{"formula": "LiNiGe", "sg": "#129", "xc": "DFT (PBEsol)", "cell volume per atom [Å3/atom]": 14.8}